Within r2SCAN, Cu2FeGeS4 (No. 121) is found to have a conduction-band density-of-states effective mass of 3.7 m0, an effective density of states in the conduction band at 300 K of 1.8e+20 cm^-3, a separation between the lowest conduction band and the next one of the same spin of 0.25 eV, an effective hole mass of 2.6 m0, an effective hole mass for density of states calculations of 3.4 m0 and an effective density of states at the valence band edge at 300 K of 1.6e+20 cm^-3.
Within r2SCAN+rVV10, lorándite TlAsS2 is found to have a conduction-band density-of-states effective mass of 0.98 m0, an effective density of states in the conduction band at 300 K of 2.4e+19 cm^-3, a gap to the next-higher conduction band of 0.00 eV, an effective hole mass of 1.5 m0, an effective hole mass for density of states calculations of 2.7 m0 and an effective density of states at the valence band edge at 300 K of 1.1e+20 cm^-3.
FrY(BH4)4 (No. 88) was studied in r2SCAN, where its conduction-band density-of-states effective mass equals 4.9 m0, its effective density of states in the conduction band at 300 K equals 2.7e+20 cm^-3, its gap to the next-higher conduction band equals 0.00 eV, its effective hole mass equals 10 m0, its effective hole mass for density of states calculations equals 12 m0 and its effective density of states at the valence band edge at 300 K equals 1.1e+21 cm^-3.
Within r2SCAN+U, SrMn(SeO3)2 (P21/c) is found to have a conduction-band density-of-states effective mass of 7.5 m0, an effective density of states in the conduction band at 300 K of 5.1e+20 cm^-3, a separation between the lowest conduction band and the next one of the same spin of 0.00 eV, an effective hole mass of 49 m0, an effective hole mass for density of states calculations of 18 m0 and an effective density of states at the valence band edge at 300 K of 1.9e+21 cm^-3.
GaNb4Te6Se2 (Imm2) was studied in r2SCAN+rVV10, where its conduction-band density-of-states effective mass equals 0.65 m0, its effective density of states in the conduction band at 300 K equals 1.3e+19 cm^-3, its separation between the lowest conduction band and the next one of the same spin equals 0.40 eV, its energy distance to the bottom of the conduction band of opposite spin equals 0.10 eV, its effective hole mass equals 2.3 m0 and its effective hole mass for density of states calculations equals 2.1 m0.
Within r2SCAN+U, the potassium barium chromium fluoride KBa2Cr2F11 (No. 139) is found to have a conduction-band density-of-states effective mass of 4.1 m0, an effective density of states in the conduction band at 300 K of 2.1e+20 cm^-3, a separation between the lowest conduction band and the next one of the same spin of 0.20 eV, an effective hole mass of 34 m0, an effective hole mass for density of states calculations of 18 m0 and an effective density of states at the valence band edge at 300 K of 2e+21 cm^-3.
SrLaO2Br (Cmcm) was studied in r2SCAN, where its conduction-band density-of-states effective mass equals 0.61 m0, its effective density of states in the conduction band at 300 K equals 1.2e+19 cm^-3, its gap to the next-higher conduction band equals 0.68 eV, its effective hole mass equals 2.1 m0, its effective hole mass for density of states calculations equals 8.5 m0 and its effective density of states at the valence band edge at 300 K equals 6.2e+20 cm^-3.
Within r2SCAN, the terbium gallium oxide Tb3Ga5O12 (No. 230) is found to have a conduction-band density-of-states effective mass of 0.33 m0, an effective density of states in the conduction band at 300 K of 4.8e+18 cm^-3, a gap to the next-higher conduction band of 1.11 eV, an effective hole mass of 5.6 m0, an effective hole mass for density of states calculations of 9.7 m0 and an effective density of states at the valence band edge at 300 K of 7.6e+20 cm^-3.